Calculated properties

## CaCTeO5 (Pbca), (011) surface, ending in Ca over CaTeO, from the bulk band edges
HSE06 results
surface EA: 0.92 eV

## Mg$_2$Fe$_3$Ga (P6$_3$/mmc), double counting: fixed, bands: r2scan, kelvin: 600
r2SCAN+DMFT at 600 K with a fixed double counting results
proportion of states on the magnetic ions at the poorer edge of the DMFT band gap, defined as 0 if the gap is absent or set by a broad band: 0.00 %